First-principles data

## GaMn3Ti4 in P4/mmm
r2SCAN results
unscreened Drude plasma frequency ħω_p: 3.18 eV
lowest unscreened intraband plasma energy over electric-field directions: 2.17 eV
lowest bulk plasmon energy: 16.18 eV
solar absorptance at zero transmittance: 44 %
visible light transmittance of a 10 nm film: 16 %
width of the energy range where the principal components of Re ε differ in sign: 0.00 eV